r2SCAN predicts that cubic MoTi2Zn (space group #225) has a free-carrier plasma energy without interband screening of 4.30 eV, a lowest bulk plasmon energy of 9.57 eV, a −Re(ε)/Im(ε) at a wavelength of 633 nm of 0.35, a fraction of incident sunlight absorbed by an opaque specimen of 38 %, a T_lum (film thickness 10 nm) of 21 % and an average imaginary part of the interband relative permittivity (800–2500 nm) of 40.

r2SCAN predicts that amorphous Co53Fe27Si6Zr14 (remark: a learned potential made the glass; some cells are partly ordered) has a harmonic specific heat at 500 K of 0.399 J g⁻¹ K⁻¹ and a harmonic specific heat at 600 K of 0.402 J g⁻¹ K⁻¹.

r2SCAN+rVV10 predicts that NaHgI (space group I4/mmm) has an E_f of -0.88 eV per atom.

PBEsol predicts that monoclinic Mg2O10TiZr3 (space group #8) has a static dielectric constant ε0 of 21.9.

r2SCAN+rVV10 predicts that Nb2Te3 (space group C2/m) has an rms atomic displacement of niobium per Cartesian direction at 0 K of 0.038 angstrom and an rms atomic displacement of tellurium per Cartesian direction at 0 K of 0.036 angstrom.

HSE06 predicts that monoclinic Au6SnZn (space group #12) has a calculated VBM–CBM gap of 0.00 eV.

r2SCAN gives monoclinic C2N3Zr8 (space group #12) a σ_abs/V for a small spherical nanoparticle in water at λ = 400–700 nm of 17 μm²/μm³ and a σ_abs/V for a small spherical nanoparticle in water at λ = 700–1350 nm of 6.3 μm²/μm³.

r2SCAN predicts that tetragonal Au2CaO4 (space group #88) has an rms atomic displacement of calcium per Cartesian direction at 0 K of 0.049 angstrom, an rms atomic displacement of gold per Cartesian direction at 0 K of 0.027 angstrom and an rms atomic displacement of oxygen per Cartesian direction at 0 K of 0.053 angstrom.